With SevenNet-0 (machine-learned potential), we obtain for Ag2CoGeSe4 (space group Pmn21) (remark: not the ground state) a unit-cell volume of 394.8 Å³, a number of atoms in the cell of 16 and a volume per atom of 24.68 Å³.